Computed values

CoAlO3 in R3c, no spin by r2SCAN+U => mass per unit volume 5.23 g cm⁻³
Dy-Zn compound DyZn₃ in No. 62 by DFT (r2SCAN) => ħω_p (intraband, unscreened) 3.73 eV, smallest principal value of unscreened ħω_p 3.24 eV, lowest plasmon energy ħω_pl 13.57 eV, plasmonic quality factor −ε1/ε2 at 633 nm 0.07, total solar absorptance of an opaque surface 40 %, luminous transmittance of a 10 nm thick film 22 %